Computed values

(111) Ca₃MnN₃ surface (space group Cmcm), top layer Ca, then Ca and N by DFT-r2SCAN -> local magnetic moment of the topmost Mn atoms 0.78 μ_B
(101̄1) NaGdSe₂ surface (space group R3̄m), top layer half a plane of Na, then Se by r²SCAN+rVV10 -> local magnetic moment of the topmost Gd atoms 6.98 μ_B